DFT results

[r²SCAN] AlBa4Ca8Pb3 (Cm): cell volume V = 1293 Å³, number of atoms in the cell = 32
[r²SCAN] CrCu3W2 (P4mm): unit cell volume (Z = 13) = 1056 Å³
[GGA-PBEsol] Co3Ge5Sc2 (Cmc21): unit-cell volume (Z = 4) = 579.2 Å³, volume per atom = 14.48 Å³
[TPSS] AsCa2CdSb (Cmc21): volume of the conventional unit cell = 562.2 Å³, number of atoms in the cell = 20
[r²SCAN] MgAgScSe3 (Cm): unit-cell volume (Z = 2) = 326.9 Å³
[optB88-vdW] Cl2Cs2F4Pt (I4/mmm): unit-cell volume (Z = 2) = 404.0 Å³, volume per atom = 22.44 Å³
[HSE12s+SOC] PdZn3N (Pm-3m): cell volume (Z = 1) = 67.93 Å³
[GGA-PBE] CdLi2P2Zn (P-4m2): conventional cell volume = 104.9 Å³, number of formula units Z = 1, volume per atom = 17.49 Å³
[CHGNet 0.3.0 (machine-learned potential)] V3GeN (Cmcm): cell volume (Z = 4) = 239.3 Å³
[SevenNet-0+D3(BJ) (machine-learned potential)] NaAuClI (Pmm2) (remark: doubtful: it relaxed to a cell whose proportions differ from the given one's by over 8%): unit cell volume = 102.3 Å³, number of atoms in the cell = 4
[r2SCAN+rVV10] S4Te2Ti3 (P-3m1): conventional cell volume (9 atoms) = 197.3 Å³, volume per atom = 21.93 Å³
[PET-OMat-S (machine-learned potential)] cubic perovskite caesium cadmium bromide: cell volume (5 atoms) = 177.6 Å³, volume per atom = 35.53 Å³
[r2SCAN+U] Fe3O12RuSr4 (P4/mmm): unit cell volume (Z = 1) = 235.0 Å³
[GGA-PBE] Ge2Si (Fm-3m): conventional cell volume (Z = 4) = 240.5 Å³
[DFT-LDA] half-Heusler CoNbSb: unit cell volume (Z = 4) = 200.0 Å³
[GGA-PBEsol] HInS2 (R3m): conventional cell volume (hexagonal axes, Z = 3) = 242.0 Å³